Simulation summary

r2SCAN meta-GGA gives YHfCo2 (P4/mmm) a compression modulus of 111 GPa. r2SCAN meta-GGA gives barium yttrium oxide (BaY2O4) (No. 63) a compression modulus of 123 GPa. PET-OMAD-S (machine-learned potential) gives In3Ga3SbAs5 (No. 25) a compression modulus of 55 GPa. r2SCAN meta-GGA gives zinc tin trioxide (ZnSnO3) (No. 62) a compression modulus of 194 GPa. r2SCAN+rVV10 predicts that Ag3SbTe3 (No. 148) has a compression modulus of 40 GPa. r2SCAN meta-GGA gives Ca4Cu3Zn (No. 25) a compression modulus of 38 GPa. r2SCAN meta-GGA gives Ba4Ca3 (I4/mmm) a compression modulus of 12 GPa. r2SCAN meta-GGA gives Hf2MnSi2 (No. 127) a compression modulus of 142 GPa.